First-principles data

We ran DFT (r2SCAN) on Hf2CuIn (P4/mmm) and found that its states at the Fermi level per eV per atom of its element (Hf 5d) is 0.98, its states at the Fermi level per eV per atom of its element (Cu 3d) is 0.11, its states at the Fermi level per eV per atom of its element (In 5s) is 0.007 and its states at the Fermi level per eV per atom of its element (In 5p) is 0.13.
We ran DFT (r2SCAN) on SnPdSc (No. 189) and found that its elastic constant (C11) is 192 GPa, its elastic constant (C12) is 84.8 GPa, its elastic constant (C13) is 86.9 GPa, its elastic constant (C33) is 135 GPa and its elastic constant (C44) is 66.3 GPa.